Computed values

According to r²SCAN+SOC, n-type conduction in rhombohedral ZrSc₃Ag₃S₈ (space group #166) (remark: The undoped crystal's own electrons and holes change the coefficient by 10 μV/K or more up to 10¹⁸ per cm³ at 900 K, and the second set's often at heavier doping and lower temperature too. Those values hang on the gap, and on giving electrons and holes the same relaxation time. r2SCAN usually makes a gap too narrow. HSE06 gives these bands a gap of 2.13 eV) has a Seebeck coefficient α for a doping density of 1e+18/cm³ at 900 K of -780 μV/K, a Seebeck coefficient α for a doping density of 1e+19/cm³ at 900 K of -592 μV/K, a Seebeck coefficient α for a doping density of 1e+20/cm³ at 900 K of -395 μV/K and a Seebeck coefficient α for a doping density of 1e+21/cm³ at 900 K of -204 μV/K.

At the r²SCAN+SOC level, n-type conduction in monoclinic WCdSr₂O₆ shows a Seebeck coefficient α for a doping density of 1e+18/cm³ at 900 K of -805 μV/K, a Seebeck coefficient α for a doping density of 1e+19/cm³ at 900 K of -607 μV/K, a Seebeck coefficient α for a doping density of 1e+20/cm³ at 900 K of -409 μV/K and a Seebeck coefficient α for a doping density of 1e+21/cm³ at 900 K of -212 μV/K.

According to HSE06+SOC, n-type conduction in tetradymite-type Sb₂Te₂Se has a Seebeck coefficient α for a doping density of 1e+18/cm³ at 900 K of -33 μV/K, a Seebeck coefficient α for a doping density of 1e+19/cm³ at 900 K of -168 μV/K and a Seebeck coefficient α for a doping density of 1e+20/cm³ at 900 K of -149 μV/K.

According to HSE06+SOC, n-type conduction in orthorhombic Rb₂SiAs₂ (space group #72) has a Seebeck coefficient α for a doping density of 1e+18/cm³ at 900 K of -718 μV/K, a Seebeck coefficient α for a doping density of 1e+19/cm³ at 900 K of -520 μV/K, a Seebeck coefficient α for a doping density of 1e+20/cm³ at 900 K of -325 μV/K and a Seebeck coefficient α for a doping density of 1e+21/cm³ at 900 K of -149 μV/K.

According to r²SCAN+SOC, hole transport in monoclinic YSbSe₃ (space group #11) (remark: The undoped crystal's own electrons and holes change the coefficient by 10 μV/K or more up to 10¹⁸ per cm³ at 900 K, and the second set's often at heavier doping and lower temperature too. Those values hang on the gap, and on giving electrons and holes the same relaxation time. r2SCAN usually makes a gap too narrow. HSE06 gives these bands a gap of 1.27 eV) has a Seebeck coefficient α for a doping density of 1e+18/cm³ at 900 K of 542 μV/K, a Seebeck coefficient α for a doping density of 1e+19/cm³ at 900 K of 426 μV/K, a Seebeck coefficient α for a doping density of 1e+20/cm³ at 900 K of 236 μV/K and a Seebeck coefficient α for a doping density of 1e+21/cm³ at 900 K of 84 μV/K.

At the HSE06+SOC level, hole transport in cubic Ga₄As₃N (space group #215) shows a Seebeck coefficient α for a doping density of 1e+18/cm³ at 900 K of -5 μV/K, a Seebeck coefficient α for a doping density of 1e+19/cm³ at 900 K of 12 μV/K, a Seebeck coefficient α for a doping density of 1e+20/cm³ at 900 K of 145 μV/K and a Seebeck coefficient α for a doping density of 1e+21/cm³ at 900 K of 158 μV/K.

At the HSE06+SOC level, hole transport in rhombohedral Ag₂GeTeO₆ (space group #146) shows a Seebeck coefficient α for a doping density of 1e+18/cm³ at 900 K of 832 μV/K, a Seebeck coefficient α for a doping density of 1e+19/cm³ at 900 K of 634 μV/K, a Seebeck coefficient α for a doping density of 1e+20/cm³ at 900 K of 435 μV/K and a Seebeck coefficient α for a doping density of 1e+21/cm³ at 900 K of 237 μV/K.

According to r²SCAN+SOC, hole transport in monoclinic ScCuCaSe₃ (space group #11) (remark: The undoped crystal's own electrons and holes change the coefficient by 10 μV/K or more up to 10¹⁸ per cm³ at 600 K and up to 10¹⁹ at 900 K, and the second set's often at heavier doping and lower temperature too. Those values, of which some even have their sign reversed, hang on the gap, and on giving electrons and holes the same relaxation time. r2SCAN usually makes a gap too narrow. HSE06 gives these bands a gap of 1.21 eV) has a Seebeck coefficient α for a doping density of 1e+18/cm³ at 900 K of -65 μV/K, a Seebeck coefficient α for a doping density of 1e+19/cm³ at 900 K of 222 μV/K, a Seebeck coefficient α for a doping density of 1e+20/cm³ at 900 K of 272 μV/K and a Seebeck coefficient α for a doping density of 1e+21/cm³ at 900 K of 82 μV/K.

According to r²SCAN+SOC, n-type conduction in monoclinic Ca₅SeS₄ (space group #12) has a Seebeck coefficient α for a doping density of 1e+18/cm³ at 900 K of -646 μV/K, a Seebeck coefficient α for a doping density of 1e+19/cm³ at 900 K of -448 μV/K, a Seebeck coefficient α for a doping density of 1e+20/cm³ at 900 K of -254 μV/K and a Seebeck coefficient α for a doping density of 1e+21/cm³ at 900 K of -90 μV/K.

At the HSE06+SOC level, hole transport in rhombohedral AlY₃O₆ (space group #148) shows a Seebeck coefficient α for a doping density of 1e+18/cm³ at 900 K of 811 μV/K, a Seebeck coefficient α for a doping density of 1e+19/cm³ at 900 K of 613 μV/K, a Seebeck coefficient α for a doping density of 1e+20/cm³ at 900 K of 415 μV/K and a Seebeck coefficient α for a doping density of 1e+21/cm³ at 900 K of 220 μV/K.

At the r²SCAN+SOC level, n-type conduction in orthorhombic WZn₃N₄ (space group #31) shows a Seebeck coefficient α for a doping density of 1e+18/cm³ at 900 K of -813 μV/K, a Seebeck coefficient α for a doping density of 1e+19/cm³ at 900 K of -615 μV/K, a Seebeck coefficient α for a doping density of 1e+20/cm³ at 900 K of -417 μV/K and a Seebeck coefficient α for a doping density of 1e+21/cm³ at 900 K of -224 μV/K.

According to HSE06+SOC, holes in BaYAuTeSe2 (space group Cmcm) has a Seebeck coefficient α for a doping density of 1e+18/cm³ at 900 K of 599 μV/K, a Seebeck coefficient α for a doping density of 1e+19/cm³ at 900 K of 402 μV/K, a Seebeck coefficient α for a doping density of 1e+20/cm³ at 900 K of 211 μV/K and a Seebeck coefficient α for a doping density of 1e+21/cm³ at 900 K of 71 μV/K.

At the r²SCAN+SOC level, hole transport in trigonal Mo₂WTe₄Se₂ (space group #156) (remark: The undoped crystal's own electrons and holes change the coefficient by 10 μV/K or more up to 10¹⁹ per cm³ at 600 K and up to 10²⁰ at 900 K, and the second set's often at heavier doping and lower temperature too. Those values, of which some even have their sign reversed, hang on the gap, and on giving electrons and holes the same relaxation time. r2SCAN usually makes a gap too narrow. HSE06 gives these bands a gap of 0.71 eV) shows a Seebeck coefficient α for a doping density of 1e+18/cm³ at 900 K of -192 μV/K, a Seebeck coefficient α for a doping density of 1e+20/cm³ at 900 K of 295 μV/K and a Seebeck coefficient α for a doping density of 1e+21/cm³ at 900 K of 161 μV/K.

According to HSE06+SOC, hole transport in rhombohedral In₄Ba₃O₉ (space group #155) has a Seebeck coefficient α for a doping density of 1e+18/cm³ at 900 K of 836 μV/K, a Seebeck coefficient α for a doping density of 1e+19/cm³ at 900 K of 637 μV/K, a Seebeck coefficient α for a doping density of 1e+20/cm³ at 900 K of 439 μV/K and a Seebeck coefficient α for a doping density of 1e+21/cm³ at 900 K of 240 μV/K.

According to HSE06+SOC, holes in SrMg2O3 (space group Immm) has a Seebeck coefficient α for a doping density of 1e+18/cm³ at 900 K of 746 μV/K, a Seebeck coefficient α for a doping density of 1e+19/cm³ at 900 K of 549 μV/K, a Seebeck coefficient α for a doping density of 1e+20/cm³ at 900 K of 357 μV/K and a Seebeck coefficient α for a doping density of 1e+21/cm³ at 900 K of 205 μV/K.

According to r²SCAN+SOC, hole transport in hexagonal ScTlS₂ (space group #194) (remark: The undoped crystal's own electrons and holes change the coefficient by 10 μV/K or more up to 10¹⁸ per cm³ at 900 K, and the second set's often at heavier doping and lower temperature too. Those values hang on the gap, and on giving electrons and holes the same relaxation time. r2SCAN usually makes a gap too narrow. HSE06 gives these bands a gap of 1.27 eV) has a Seebeck coefficient α for a doping density of 1e+18/cm³ at 900 K of 496 μV/K, a Seebeck coefficient α for a doping density of 1e+19/cm³ at 900 K of 338 μV/K and a Seebeck coefficient α for a doping density of 1e+20/cm³ at 900 K of 155 μV/K.